Computed values

ScRhZrRuTe2 [R3m], (11-20) surface by r2SCAN (remark: on (11−20), C next to Ru and Zr, H to Ru and Sc) → r2SCAN dissociative adsorption energy of CH$_{4}$ (adjacent fragments) -0.51 eV